Computed values

Ti2TaCo [P4/mmm] by DFT (r2SCAN) → convex hull distance ΔE_hull 41 meV atom⁻¹, atomization energy per atom 5.68 eV/atom, D(E_F) 0.83 per eV per atom, band-structure Sommerfeld coefficient γ_band 7.84 mJ/(mol K²), ρ 9.02 g/cc, SOC-corrected formation energy -0.171 eV/atom
sulvanite-type Cu3VTe4 by r2SCAN+rVV10, harmonic, at constant volume → r2SCAN harmonic phonon heat capacity at 298 K 189.6 J/(mol K)
Y6CO3N2 [C2/m] by DFT (r2SCAN) → convex hull distance ΔE_hull 3 meV atom⁻¹, atomization energy per atom 6.61 eV/atom, D(E_F) 0.19 per eV per atom, band-structure Sommerfeld coefficient γ_band 5.4 mJ/(mol K²), ρ 5.92 g/cc
1T''-VTe2 [C2/m] by PBEsol+DMFT → electronic specific heat coefficient 9.456 mJ/(mol K²)
Sc2SbTe [R3m] by r2SCAN+rVV10 → convex hull distance ΔE_hull 92 meV atom⁻¹, atomization energy per atom 4.63 eV/atom, D(E_F) 0.76 per eV per atom, band-structure Sommerfeld coefficient γ_band 7.16 mJ/(mol K²), ρ 5.53 g/cc, SOC-corrected formation energy -1.190 eV/atom
Y2PtSi3 [Imm2] by DFT (r2SCAN) → convex hull distance ΔE_hull 63 meV atom⁻¹, atomization energy per atom 5.68 eV/atom, D(E_F) 0.40 per eV per atom, band-structure Sommerfeld coefficient γ_band 5.64 mJ/(mol K²), ρ 6.50 g/cc, SOC-corrected formation energy -1.022 eV/atom
Mn3Ga [P6_3/mmc], 2 GPa by PBEsol+DMFT (remark: not the ground state) → electronic specific heat coefficient 77.40 mJ/(mol K²); vs experiment: Mn3Ga (tetragonal DO22, I4/mmm) at ambient pressure: Sommerfeld coefficient 19 mJ/(mol K²) (polycrystal, fit below 5 K, low-temperature specific heat)
D022 HfAl3 [I4/mmm] by DFT (r2SCAN) → convex hull distance ΔE_hull 14 meV atom⁻¹, atomization energy per atom 4.71 eV/atom, D(E_F) 0.29 per eV per atom, band-structure Sommerfeld coefficient γ_band 2.72 mJ/(mol K²), ρ 6.33 g/cc, SOC-corrected formation energy -0.426 eV/atom
Pd4Pt3Au2 [C2/m] by DFT (r2SCAN) → convex hull distance ΔE_hull 103 meV atom⁻¹, atomization energy per atom 4.44 eV/atom, D(E_F) 1.23 per eV per atom, band-structure Sommerfeld coefficient γ_band 26.01 mJ/(mol K²), ρ 16.55 g/cc, SOC-corrected formation energy 0.023 eV/atom
C2CuN2Se2 [P21/c], on the lattice of C2HgN2Se2 by PBEsol+DMFT → electronic specific heat coefficient 11.445 mJ/(mol K²)
ordered VW1.5Mo0.5 [C2/m] by DFT (r2SCAN) → convex hull distance ΔE_hull 26 meV atom⁻¹, atomization energy per atom 6.56 eV/atom, D(E_F) 0.48 per eV per atom, band-structure Sommerfeld coefficient γ_band 3.42 mJ/(mol K²), ρ 13.87 g/cc, SOC-corrected formation energy -0.071 eV/atom
Hf2O [P-3m1] by DFT (r2SCAN) → entropy (298.15 K) 90.45 J/(mol K)
ScMnC2 [P4/nmm] by PBEsol+DMFT → electronic specific heat coefficient 15.968 mJ/(mol K²)
NaCuGe [I4/mmm] by r2SCAN, harmonic → ω_upper/ω_lower of the lowest phonon gap (r2SCAN, 1 if none) 1, ZPVE (r²SCAN) 26.9 meV atom⁻¹, vib. entropy (298 K, r2SCAN) 111.3 J/(mol K)
Y3Pt2Al3 [Pnma] by DFT (r2SCAN) → convex hull distance ΔE_hull 59 meV atom⁻¹, atomization energy per atom 5.30 eV/atom, D(E_F) 0.74 per eV per atom, band-structure Sommerfeld coefficient γ_band 13.92 mJ/(mol K²), ρ 7.19 g/cc, SOC-corrected formation energy -0.989 eV/atom
MnPd5Au6 [Cmmm] by DFT (r2SCAN) → convex hull distance ΔE_hull 9 meV atom⁻¹, atomization energy per atom 3.89 eV/atom, D(E_F) 0.38 per eV per atom, band-structure Sommerfeld coefficient γ_band 10.7 mJ/(mol K²), ρ 15.14 g/cc, SOC-corrected formation energy -0.210 eV/atom
MnGa2Se2S2 [P1] by DFT (r2SCAN) → phonon entropy S_ph(50 K) 27.3 J/(mol K), phonon entropy S_ph(100 K) 78.4 J/(mol K), phonon entropy S_ph(200 K) 165.2 J/(mol K), phonon entropy S_ph(298 K) 226.8 J/(mol K), phonon entropy S_ph(600 K) 343.7 J/(mol K), phonon entropy S_ph(1000 K) 431.9 J/(mol K)
Sc2Ir2B [C2/m] by PET-MAD, harmonic, at constant volume, on a structure that the potential relaxed and DFT didn't → harmonic heat capacity at 298 K by a learned potential 107.5 J/(mol K)
Y4ZnC2S [P-6m2] by DFT (r2SCAN) → convex hull distance ΔE_hull 79 meV atom⁻¹, atomization energy per atom 5.43 eV/atom, D(E_F) 0.13 per eV per atom, band-structure Sommerfeld coefficient γ_band 2.48 mJ/(mol K²), ρ 4.89 g/cc
Ba3TiS5 [I4/mcm] by r2SCAN+rVV10 → heat capacity at constant volume (50 K) 83.7 J/(mol K), heat capacity at constant volume (100 K) 147.6 J/(mol K), heat capacity at constant volume (200 K) 191.7 J/(mol K), heat capacity at constant volume (298 K) 207.0 J/(mol K), heat capacity at constant volume (600 K) 219.6 J/(mol K), heat capacity at constant volume (1000 K) 222.3 J/(mol K)
Y6Rh2Al [Immm] by DFT (r2SCAN) → convex hull distance ΔE_hull 5 meV atom⁻¹, atomization energy per atom 4.93 eV/atom, D(E_F) 0.73 per eV per atom, band-structure Sommerfeld coefficient γ_band 15.57 mJ/(mol K²), ρ 5.50 g/cc
ReRh3 [P6_3/mmc] by PBEsol+DMFT → electronic specific heat coefficient 11.756 mJ/(mol K²)
HfNi2Pd [P4/mmm] by DFT (r2SCAN) → convex hull distance ΔE_hull 65 meV atom⁻¹, atomization energy per atom 5.50 eV/atom, D(E_F) 0.22 per eV per atom, band-structure Sommerfeld coefficient γ_band 2.08 mJ/(mol K²), ρ 12.18 g/cc, SOC-corrected formation energy -0.567 eV/atom
YInBr6 [C2] by r2SCAN+rVV10 → phonon entropy S_ph(50 K) 73.6 J/(mol K), phonon entropy S_ph(100 K) 164.0 J/(mol K), phonon entropy S_ph(200 K) 284.8 J/(mol K), phonon entropy S_ph(298 K) 360.8 J/(mol K), phonon entropy S_ph(600 K) 498.4 J/(mol K), phonon entropy S_ph(1000 K) 599.2 J/(mol K)
BaCu3In3 [Pmmn] by DFT (r2SCAN) → convex hull distance ΔE_hull 114 meV atom⁻¹, atomization energy per atom 3.20 eV/atom, D(E_F) 0.35 per eV per atom, band-structure Sommerfeld coefficient γ_band 5.81 mJ/(mol K²), ρ 7.50 g/cc
Ti5NiSn2 [Pm] by DFT (r2SCAN) → convex hull distance ΔE_hull 96 meV atom⁻¹, atomization energy per atom 4.64 eV/atom, D(E_F) 0.49 per eV per atom, band-structure Sommerfeld coefficient γ_band 9.28 mJ/(mol K²), ρ 6.46 g/cc, SOC-corrected formation energy -0.312 eV/atom
Mn4Fe2Ga3 [P-3m1] by DFT (r2SCAN) → convex hull distance ΔE_hull 52 meV atom⁻¹, atomization energy per atom 3.55 eV/atom, D(E_F) 0.57 per eV per atom, band-structure Sommerfeld coefficient γ_band 12.06 mJ/(mol K²), ρ 7.34 g/cc
Rh3CuZn2 [Cmmm] by DFT (r2SCAN) → convex hull distance ΔE_hull 62 meV atom⁻¹, atomization energy per atom 4.09 eV/atom, D(E_F) 1.03 per eV per atom, band-structure Sommerfeld coefficient γ_band 14.64 mJ/(mol K²), ρ 10.61 g/cc
Ce2AsTe3 [P-4m2] by r2SCAN+rVV10 → convex hull distance ΔE_hull 2 meV atom⁻¹, atomization energy per atom 4.68 eV/atom, D(E_F) 0.31 per eV per atom, band-structure Sommerfeld coefficient γ_band 4.38 mJ/(mol K²), ρ 7.09 g/cc, SOC-corrected formation energy -1.459 eV/atom
Ti2V2CN3 [Cmmm], +3.6% [001] uniaxial strain, lateral dimensions fixed by PBEsol+DMFT → electronic specific heat coefficient 13.664 mJ/(mol K²)
Y3SiO [Pnma] by DFT (r2SCAN) → convex hull distance ΔE_hull 76 meV atom⁻¹, atomization energy per atom 5.61 eV/atom, D(E_F) 0.29 per eV per atom, band-structure Sommerfeld coefficient γ_band 3.45 mJ/(mol K²), ρ 4.96 g/cc
Eu5Mn2O12 [C2/m] by DFT (r2SCAN) → convex hull distance ΔE_hull 0.0 meV atom⁻¹, atomization energy per atom 5.48 eV/atom, D(E_F) 0.45 per eV per atom, band-structure Sommerfeld coefficient γ_band 19.9 mJ/(mol K²), ρ 7.05 g/cc